Simulation summary

At the r2SCAN meta-GGA level, Li3AlGeO5 [Pna21, orthorhombic] (remark: signs depend on the cell's orientation) shows a d15 coefficient of -4.5 pC/N, a d24 coefficient of -4.5 pC/N, a d31 coefficient of -3.4 pC/N, a d32 coefficient of -4.7 pC/N and a d33 coefficient of 9.3 pC/N.
According to r²SCAN+rVV10 and r²SCAN, calcium tin sulfide (CaSn3S4) [Pm, monoclinic] (remark: signs depend on the cell's orientation) has a d11 coefficient of -23.7 pC/N, a d12 coefficient of 11.3 pC/N, a d13 coefficient of 7.4 pC/N, a d15 coefficient of -58.1 pC/N, a d24 coefficient of -62.7 pC/N and a d26 coefficient of -6.6 pC/N.
At the r²SCAN+rVV10 and r²SCAN level, BaSrTeSe [R3m, rhombohedral] (remark: signs depend on the cell's orientation) shows a d15 coefficient of 0.9 pC/N, a d22 coefficient of -0.7 pC/N, a d31 coefficient of 0.9 pC/N and a d33 coefficient of -1.0 pC/N.
According to r2SCAN meta-GGA, Ge2Ta2O8(SO4) [Cc, monoclinic] (remark: signs depend on the cell's orientation) has a d11 coefficient of 4.2 pC/N, a d12 coefficient of 0.0 pC/N, a d13 coefficient of -5.1 pC/N, a d15 coefficient of -1.7 pC/N, a d24 coefficient of 8.8 pC/N and a d26 coefficient of 5.2 pC/N.
According to r²SCAN+rVV10 and r²SCAN, Ba4Si2Te5Se3 [P1, triclinic] (remark: signs depend on the cell's orientation) has a d31 coefficient of 0.3 pC/N, a d32 coefficient of 0.5 pC/N, a d33 coefficient of -1.4 pC/N, a d34 coefficient of -0.7 pC/N, a d35 coefficient of 2.5 pC/N and a d36 coefficient of 0.9 pC/N.
At the r2SCAN meta-GGA level, AgTaO3 (silver tantalate) [R3c, rhombohedral] (remark: signs depend on the cell's orientation) shows a d15 coefficient of 66.9 pC/N, a d22 coefficient of 20.2 pC/N, a d31 coefficient of 10.1 pC/N and a d33 coefficient of 17.8 pC/N.